With r2SCAN meta-GGA, we obtain for the Sc-Ga compound ScGa₄ (No. 74) an energy above hull of 69 meV/atom, a cohesive energy of 3.42 eV/atom, a states at Fermi level of 0.29 per eV per atom, an unenhanced Sommerfeld coefficient of 3.40 mJ/(mol K²) and a density of 6.27 g/cm³.
With r2SCAN meta-GGA, we obtain for barium rhodium ruthenium oxide (Ba₂₀RhRu₁₁O₄₈) (No. 6) an energy above hull of 0.0 meV/atom, a cohesive energy of 5.37 eV/atom, a states at Fermi level of 0.13 per eV per atom, an unenhanced Sommerfeld coefficient of 24.0 mJ/(mol K²) and a density of 6.18 g/cm³.
Calculations on nickel indium antimonide (Ni₄InSb) (No. 63) with r2SCAN meta-GGA yield an energy above hull of 27 meV/atom, a cohesive energy of 4.07 eV/atom, a states at Fermi level of 0.55 per eV per atom, an unenhanced Sommerfeld coefficient of 7.74 mJ/(mol K²), a density of 9.30 g/cm³ and a formation energy with spin-orbit coupling of -0.139 eV/atom.
With r2SCAN+rVV10, quasi-harmonic to first order, at constant pressure, with the electrons' part, if any, we obtain for thallium vanadium oxide (Tl₅VO₅) (No. 1) a heat capacity at constant pressure at 300 K by r2SCAN of 243 J/(mol K).
With PBEsol+DMFT, we obtain for titanium indium nitride (Ti₃InN) (No. 166) an electronic heat capacity coefficient γ of 14.320 mJ/(mol K²).
With PBEsol+DMFT, we obtain for tantalum ruthenium vanadium nitride (Ta₃RuVN₅) (No. 156) an electronic heat capacity coefficient γ of 14.33 mJ/(mol K²).
With r2SCAN, harmonic, we obtain for Fe7Ga4Al20 (Pm-3) a ratio of the lowest phonon gap's upper edge to its lower (1 if there is no gap) by r2SCAN of 1, a zero-point energy by r2SCAN of 47.8 meV per atom and a vibrational entropy at 298 K by r2SCAN of 756 J/(mol K).
Calculations on Mn₃SbTe₃ (No. 176) with r2SCAN+rVV10 yield an energy above hull of 127 meV/atom, a cohesive energy of 3.32 eV/atom, a states at Fermi level of 0.34 per eV per atom, an unenhanced Sommerfeld coefficient of 5.53 mJ/(mol K²), a density of 5.91 g/cm³ and a formation energy with spin-orbit coupling of -0.356 eV/atom.